Task: estimate the GGA-PBEsol result for MgAgCl₃ (magnesium silver chloride) (P3̄1m).
Answer: total-energy difference E − E_R3̄ -2.61 meV per atom